[PET-OMat-S (machine-learned potential)] orthorhombic K2AgVSe4 in Fddd: unit cell volume = 1933 Å³, number of atoms in the cell = 64
[r2SCAN] trigonal Ba3CdSi2O8 in P-3m1: unit cell volume (Z = 1) = 210.6 Å³
[LAK] ScGaN2 in R-3m: unit cell volume (hexagonal axes) = 127.8 Å³, number of formula units Z = 3
[MACE-MPA-0 (machine-learned potential)] Cd2Be2S3Se in R3m: unit cell volume (hexagonal axes, 24 atoms) = 500.6 Å³
[PBEsol] trigonal FeNiSbCl in P3m1: unit cell volume (Z = 1) = 66.67 Å³
[LDA] monoclinic PbSnSTe in P21/m: unit cell volume = 218.5 Å³, number of formula units Z = 2
[vdW-DF-C09] triclinic IFCl2 in P-1: unit cell volume (8 atoms) = 193.2 Å³
[r2SCAN+rVV10] TeP2O6Cl2 in P-3: unit cell volume (Z = 1) = 211.5 Å³